Computed values

* SnTi₃O₈ (C2/m): rigid-ion Morse (force field) volume of the unit cell (Z = 2) 259.8 Å³
* ordered Zn₀.₂₅Hg₀.₇₅Te (Cm): GGA-PBEsol unit cell volume 527.4 Å³, number of atoms in the cell 16